First-principles data

BP$_2$Rb$_3$ (C2/c, monoclinic) by DFT (r2SCAN) → theoretical bandgap energy 2.07 eV